formula  symmetry  theory  mean linear expansion coefficient α at 300 K [×10⁻⁶ K⁻¹]  Grüneisen constant γ at 300 K  molar heat capacity at constant pressure and 300 K [J/(mol K)]  entropy at 298.15 K [J/(mol K)]  expt.
GaBN2  Cm, no. 8  PET-OMAD-S (machine-learned potential)  4.128  1.107  57.12  41.52  -
calcite LuBO3  -  r2SCAN  2.452  0.475  81.35  87.25  linear thermal expansion coefficient 1.5 10⁻⁶/K (calcite, along a)